{"formula": "Sr2MgH6", "sg": "P-3m1", "xc": "r2SCAN", "crystal density [g/cm3]": 3.15, "energy above the convex hull of competing phases [meV per atom]": 5, "cohesive energy [eV/atom]": 2.69}
{"formula": "Na7Pd4As", "sg": "P3m1", "xc": "PBEsol", "crystal density [g/cm3]": 3.74, "Fermi-level density of states [per eV per atom]": 0.48}
{"formula": "GdCl3", "sg": "P6_3/mmc", "xc": "r2SCAN", "crystal density [g/cm3]": 4.83, "energy above the convex hull of competing phases [meV per atom]": 233, "cohesive energy [eV/atom]": 4.35, "observed": "GdCl3 (P63/m): density = 4.52 g/cm³"}
{"formula": "Co7Ge", "sg": "Im-3m", "xc": "r2SCAN", "crystal density [g/cm3]": 8.92, "cohesive energy [eV/atom]": 4.63, "Fermi-level density of states [per eV per atom]": 0.78}
{"formula": "Ag3Au5S4", "sg": "P1", "xc": "r2SCAN+rVV10", "crystal density [g/cm3]": 9.65, "energy above the convex hull of competing phases [meV per atom]": 30, "cohesive energy [eV/atom]": 3.48}
{"formula": "LiLa2TaO6", "sg": "C2/m", "xc": "r2SCAN", "crystal density [g/cm3]": 7.31, "energy above the convex hull of competing phases [meV per atom]": 18, "cohesive energy [eV/atom]": 6.82}
{"formula": "AgScSe2", "sg": "P-3m1", "xc": "r2SCAN+rVV10", "crystal density [g/cm3]": 6.02, "energy above the convex hull of competing phases [meV per atom]": -4, "cohesive energy [eV/atom]": 4.48, "observed": "AgScSe2 (orthorhombic, AgErSe2 type, P212121): density = 5.33 g/cm³ (X-ray density)"}
{"formula": "Th4SbTe3", "sg": "Pm-3m", "xc": "PBEsol", "crystal density [g/cm3]": 9.73, "Fermi-level density of states [per eV per atom]": 0.85}
{"formula": "zinc-blende BP", "case": "ε_biax = +3% in the (001) plane", "xc": "PBEsol", "crystal density [g/cm3]": 2.872, "average distance from each atom to its closest neighbor [Å]": 1.988, "shortest P nearest-neighbour distance [Å]": 1.988, "distance from phosphorus to the furthest atom in its first coordination sphere [Å]": 1.988, "relative change in the (001) interplanar spacing [%]": -1.407, "observed": "unstrained BP (cubic, F-43m): density = 2.97 g/cm³ (theoretical density)"}
{"formula": "Hg2AsF6", "sg": "P2_1/c", "xc": "r2SCAN", "crystal density [g/cm3]": 6.36, "energy above the convex hull of competing phases [meV per atom]": -2, "cohesive energy [eV/atom]": 2.91}
{"formula": "Li2Si4O9", "sg": "R3", "xc": "r2SCAN+rVV10", "crystal density [g/cm3]": 2.17, "energy above the convex hull of competing phases [meV per atom]": 54, "cohesive energy [eV/atom]": 6.10}
{"formula": "Li4SnS4", "sg": "P4_2/nmc", "xc": "PBEsol", "crystal density [g/cm3]": 2.50, "observed": "Li4SnS4 (orthorhombic, Pnma): density = 2.552 g/cm³ (X-ray density)"}